First-principles data

According to SevenNet-0 (machine-learned potential), Au3Pt5 (R-3m) has a cell volume (hexagonal axes) of 397.3 Å³ and a number of atoms in the cell of 24.
According to r²SCAN, ZnRh2Ca2 (C2/c) has a cell volume (Z = 4) of 406.5 Å³.
At the PBE+D3(BJ) level, TiCl4 (P2/c) shows a cell volume (10 atoms) of 248.0 Å³.
According to optB88-vdW, AsP (P-3m1) has a cell volume (Z = 2) of 96.79 Å³.
According to HSE, Cd4ZnS2Te3 (R3m) has a cell volume (hexagonal axes) of 897.7 Å³, a number of formula units Z of 3 and a volume per atom of 29.92 Å³.
At the r²SCAN level, PdK2F4 (C2/m) shows a cell volume (14 atoms) of 240.2 Å³.
According to GGA-PBEsol, ZrZnCu2Se4 (Fmm2) has a cell volume (32 atoms) of 721.7 Å³ and a volume per atom of 22.55 Å³.
At the r²SCAN level, NpY3Li4Se8 (R-3m) shows a cell volume (hexagonal axes) of 1132 Å³, a number of atoms in the cell of 48 and a volume per atom of 23.58 Å³.
At the r²SCAN level, TaGaCd2N4 (I-4) shows a cell volume of 226.4 Å³, a number of formula units Z of 2 and a volume per atom of 14.15 Å³.
At the r²SCAN level, ErFe4Ge2 (P42/mnm) shows a cell volume (14 atoms) of 209.7 Å³ and a volume per atom of 14.98 Å³.
According to SevenNet-l3i5+D3(BJ) (machine-learned potential), TiSrO3 (P4mm) has a cell volume (Z = 1) of 60.17 Å³.
According to GGA-PBEsol, Zn2AsI (R3m) has a cell volume (hexagonal axes) of 321.1 Å³ and a number of formula units Z of 3.